Computed values

crystal; space group; functional; remark; B/G ratio; speed of sound (longitudinal) [km/s]; transverse sound velocity [km/s]; Debye-averaged speed of sound [km/s]; T_D [K]; amorphous limit of the lattice thermal conductivity [W/mK]
RhPd2AgIn4; R-3m; DFT-r2SCAN; metallic, and in good metals electrons carry most of the heat; 4.79; 3.89; 1.57; 1.78; 204; 0.58
Zr2CoBi; P21/m; DFT-r2SCAN; metallic, and in good metals electrons carry most of the heat; 1.89; 4.46; 2.49; 2.77; 299; 0.69